Simulation summary

According to r2SCAN meta-GGA, monoclinic Rh2FeSr2 (C2/c) has an EFG Vzz (Rh) of -10.1 ×10²¹ V/m² and an asymmetry parameter η of the Rh EFG tensor of 0.37.

According to r2SCAN+rVV10, monoclinic Al2CaI8 (C2/m) has an elastic modulus c11 of 14.5 GPa, an elastic modulus c12 of 6.8 GPa, an elastic modulus c13 of 6.1 GPa, an elastic modulus c22 of 9.3 GPa, an elastic modulus c23 of 4.8 GPa and an elastic modulus c33 of 26.0 GPa.

At the r2SCAN meta-GGA level, orthorhombic Zr2CaF11 (Ibam) shows a log-log slope of magnetic moment versus volume of 0.04 and a bulk modulus B of 57.5 GPa.

According to r2SCAN meta-GGA, tetragonal AlIr2TaCa (I-4m2) has a real part of the relative permittivity at 633 nm of 4.9 and an imaginary part of the dielectric function at 633 nm of 14.

According to HSE06 hybrid DFT, the (Mg_{Al} + v_{Al}) complex in 2H-aluminum nitride (remark: Mg_Al–v_Al(+2) can rearrange into a lower defect; the host may rearrange around Mg_Al–v_Al(+2); Mg_Al–v_Al can rearrange into a lower defect) has a (+2/0) thermodynamic transition level above the valence band edge of 0.36 eV and a (+2/0) thermodynamic transition level below the conduction band edge of 5.24 eV.

At the r2SCAN+rVV10 level, orthorhombic Au2BaSiSe4 (C2221) shows an average volume per atom of 27 A^3/atom.

At the HSE06 hybrid DFT level, vanadium incorporated on the silicon site in amorphous O55.56Na22.22Si22.22 (remark: this method missed its lab check; a learned potential made the glass; HSE06 spreads holes too much in silica; often inside a band) shows a standard deviation over sites of the vertical charge transition level above the VBM, charge 0 to -1 of 0.43 eV.

According to r2SCAN+rVV10 and r2SCAN, monoclinic Nb2TlPS10 (Pc) (remark: signs depend on the cell's orientation) has a piezoelectric stress constant (e11) of 0.27 C/m², a piezoelectric stress constant (e12) of -0.05 C/m², a piezoelectric stress constant (e13) of 0.08 C/m², a piezoelectric stress constant (e15) of 0.02 C/m², a piezoelectric stress constant (e24) of 0.07 C/m² and a piezoelectric stress constant (e26) of -0.13 C/m².

According to r2SCAN+rVV10, monoclinic AgCsTeS3 (P21/c) (T/K = 300) has a percentage ratio of third-order to harmonic forces under classical thermal sampling of 23, a four-phonon share of heat-carrying phonon scattering in per cent of 13 and a percentage contribution of tunneling to thermal conductivity of 20.

At the self-consistent phonons (a learned potential corrected by r2SCAN+rVV10, on DFT's structure as the potential relaxed it when warm) level, tetragonal Bi2La3Te3 (P4/nmm) (temperature: 300) shows a lowest static phonon frequency in the supercell at room temperature (SCPH, r2SCAN-corrected potential) of 9 cm⁻¹, a static frequency of the softest cell-doubling mode at room temperature (SCPH, r2SCAN-corrected potential) of 9 cm⁻¹, a static frequency of the lowest-lying zone-centre optic mode at room temperature by SCPH with an interatomic potential corrected to the r2SCAN level of 19 cm⁻¹, a lattice anharmonicity σ for thermal plus zero-point displacements at room temperature by SCPH with an r2SCAN-corrected machine-learning force field of 0.20, a SCPH atomic volume at room temperature using an r2SCAN-corrected potential of 33.55 A^3/atom and a F_vib(300 K, SCPH, r2SCAN-corrected MLIP) of -67.5 meV atom⁻¹.

According to r2SCAN + SOC, tetragonal zirconium silicon selenide (P4/nmm) (remark: The undoped crystal's own electrons and holes change the coefficient by 10 μV/K or more up to 10²⁰ per cm³ at 300 K, up to 10²⁰ at 600 K and up to 10²¹ at 900 K, and the second set's often at heavier doping and lower temperature too. Those values hang on the overlap, and on giving electrons and holes the same relaxation time. r2SCAN can close a real gap. HSE06 gives these bands no gap) has an undoped electrical conductivity over relaxation time at room temperature of 69 ×10¹⁸ per Ω m s, an undoped electrical conductivity over relaxation time at 600 K of 97 ×10¹⁸ per Ω m s and an undoped electrical conductivity over relaxation time at 900 K of 130 ×10¹⁸ per Ω m s.

According to DFT-LDA, monoclinic Pt2Ta2HfS10 (C2/m) (+3% (001) biaxial strain) has a DOS near EF (about ±0.4 eV) of 0.326 states/eV per atom.